orthorhombic Au3Bi (Pmmn, No. 59) was studied in HSE06, where its volume of the unit cell (Z = 2) equals 166.6 Å³.
WC-type NbN (P-6m2, No. 187) was studied in r²SCAN, where its unit cell volume (2 atoms) equals 21.72 Å³ and its volume per atom equals 10.86 Å³.
Within PET-OMAD-S (machine-learned potential), orthorhombic ordered Hf0.75Ti0.25O2 (Amm2, No. 38) is found to have a volume of the unit cell of 254.3 Å³ and a number of atoms in the cell of 24.
Within r2SCAN+rVV10, monoclinic C12H28Cd3N30O2 (C2, No. 5) is found to have a volume of the conventional unit cell of 1342 Å³, a number of atoms in the cell of 150 and a volume per atom of 8.950 Å³.
AlOCl (Pca21) was studied in r2SCAN+D4, where its cell volume (Z = 4) equals 222.6 Å³ and its volume per atom equals 18.55 Å³.
Within revPBE+D3, Mn5Si3-type Ti5Si3 is found to have a conventional cell volume (16 atoms) of 231.5 Å³.
Within PET-OMat-S (machine-learned potential), tetragonal Fe5AlSi4 (P4/mmm, No. 123) is found to have a unit cell volume (10 atoms) of 106.9 Å³.
Within PBE, monoclinic Ba2FeNiF8 (Cm, No. 8) is found to have a cell volume V of 370.1 Å³ and a number of formula units Z of 2.
cubic Be2Al (Fd-3m, No. 227) was studied in r²SCAN, where its volume of the conventional unit cell (24 atoms) equals 247.7 Å³.
Sr5Ag5Zn2 (C2/m) was studied in r²SCAN, where its conventional cell volume equals 691.0 Å³ and its number of formula units Z equals 2.
Within PBEsol, C14 ZrMn2 is found to have a conventional cell volume (Z = 4) of 165.4 Å³.
Within r2SCAN+rVV10, orthorhombic PuOBr2 (Immm, No. 71) is found to have a unit cell volume (Z = 2) of 220.3 Å³.